DFT results

Formula & Symmetry & Theory & Conventional cell volume (18 atoms) [Å³] & Volume per atom [Å³] \\
\hline
Au1 Ga1 O5 Pd2 & P2/m & DFT-r2SCAN & 213.8 & 11.88 \\